We ran r2SCAN on SrGaTaO5 [C2/c] and found that its conventional cell volume (Z = 4) is 439.3 Å³. We ran MACE-MPA-0 (machine-learned potential) on Ca2TiPbO6 [P4/mmm] and found that its conventional cell volume is 135.6 Å³ and its number of atoms in the cell is 10. We ran r2SCAN on IrGe [Pnma] and found that its cell volume V (8 atoms) is 125.2 Å³. We ran r2SCAN on TiNb2B4 [Immm] and found that its cell volume V is 142.7 Å³ and its number of formula units Z is 2.